First-principles data

## samarium iron garnet (Fe5Sm3O12)
r²SCAN+U results
remark: 4f levels left out
energy above the convex hull: 0.0 meV per atom
ρ_calc: 6.21 g/cm^3
net magnetisation without the 4f contribution: 5 μB per formula unit
expt.: density 6.23 g/cm³ (garnet, X-ray density)

## Pr5Ge3C in P63/mcm
r²SCAN results
average interband dielectric loss factor ε″ over the 800–2500 nm band: 22